InCu2Sb in Pmmm, orthorhombic / LDA / unit cell volume 73.98 Å³ / number of atoms in the cell 4 / volume per atom 18.50 Å³
Ba2SrYO4 in P2/m, monoclinic / r2SCAN / unit cell volume 142.4 Å³ / number of atoms in the cell 8
CdAt2 in R-3m, rhombohedral / r2SCAN+rVV10 / unit cell volume (hexagonal axes) 696.2 Å³ / number of formula units Z 6 / volume per atom 38.68 Å³
reedmergnerite (NaSi3BO8) / RPBE / unit cell volume 319.3 Å³ / number of formula units Z 2 / volume per atom 12.28 Å³
Sc3B5N8 in P3m1, trigonal / r2SCAN+D3(BJ) / unit cell volume 159.8 Å³ / number of atoms in the cell 16 / volume per atom 9.988 Å³
Co3NiGe4 in R3, rhombohedral / LDA / unit cell volume (hexagonal axes, 24 atoms) 280.8 Å³ / volume per atom 11.70 Å³
C15 ZrMo2 in Fd-3m, cubic / optB88-vdW / unit cell volume (Z = 8) 438.7 Å³
Ti2AlC MAX phase in P63/mmc / PBEsol / unit cell volume (8 atoms) 108.9 Å³ / volume per atom 13.62 Å³
hcp cobalt in P63/mmc, hexagonal / SevenNet-0 (machine-learned potential) / unit cell volume 21.56 Å³ / number of atoms in the cell 2 / volume per atom 10.78 Å³
Sr2ZrPdO6 in Fm-3m, cubic / mBEEF / unit cell volume 523.2 Å³ / number of atoms in the cell 40
CsCoF6 in R-3m, rhombohedral / HSE06 / unit cell volume (hexagonal axes, 24 atoms) 449.5 Å³
Na3Li(SO4)2·6H2O in R3c, rhombohedral / r2SCAN+D4 / unit cell volume (hexagonal axes) 1797 Å³ / number of atoms in the cell 192
Nb2V4O9 in Cc, monoclinic / r2SCAN / unit cell volume (60 atoms) 642.6 Å³ / volume per atom 10.71 Å³
NiCu3 in P-6m2, hexagonal / PET-OMat-S (machine-learned potential) / unit cell volume 45.93 Å³ / number of atoms in the cell 4 / volume per atom 11.48 Å³
scheelite-type sodium lanthanum tungstate in I-4, tetragonal / r2SCAN / unit cell volume (24 atoms) 332.4 Å³
HfSnO4 in I-4m2, tetragonal / PBEsol / unit cell volume 166.4 Å³ / number of atoms in the cell 12
FePt2In in P4/mmm, tetragonal / PET-OMat-S (machine-learned potential) (remark: not the ground state) / unit cell volume 63.99 Å³ / number of formula units Z 1 / volume per atom 16.00 Å³
Zr4Ir7Co in C2/m, monoclinic / PBEsol / unit cell volume (24 atoms) 386.7 Å³
HfNbO4 in I41/a, tetragonal / PBE / unit cell volume (Z = 4) 270.6 Å³
full-Heusler LiIrGa2 / PET-MAD-S 1.6 (machine-learned potential) / unit cell volume 220.1 Å³ / number of atoms in the cell 16
Rb5Cl4I in P4/mmm / PET-OMAD-S (machine-learned potential) / unit cell volume (10 atoms) 366.0 Å³
Sc3GeO in Pm-3m, cubic / vdW-DF3-opt2 / unit cell volume 79.87 Å³ / number of formula units Z 1
Ti4N in Cmmm, orthorhombic / SCAN+rVV10 / unit cell volume (Z = 2) 144.8 Å³
La2S2HF in P-6m2, hexagonal / rSCAN / unit cell volume 113.0 Å³ / number of atoms in the cell 6
Ta2H (ditantalum hydride) in Cm, monoclinic / rev-vdW-DF2 / unit cell volume (Z = 2) 77.10 Å³
Cu2S in I41/amd / PET-MAD-S 1.6 (machine-learned potential) / unit cell volume 180.7 Å³ / number of atoms in the cell 12
Ca2PI in R-3m / PET-OMAD-S (machine-learned potential) / unit cell volume (hexagonal axes) 342.4 Å³ / number of atoms in the cell 12
Pt3Ag2 in P-3m1, trigonal / EAM (force field) / unit cell volume (Z = 1) 77.05 Å³
W3AlMo2N6 in Cm, monoclinic / PBE / unit cell volume 240.2 Å³ / number of atoms in the cell 24
ErOF in R-3m / r2SCAN / unit cell volume (hexagonal axes, Z = 6) 226.1 Å³ / volume per atom 12.56 Å³
LiZnIn2 in R-3m, rhombohedral / HSE06 / unit cell volume (hexagonal axes, Z = 3) 254.2 Å³
Pb4Te3Se in Pm-3m, cubic / GFN1-xTB (tight binding) / unit cell volume (8 atoms) 233.6 Å³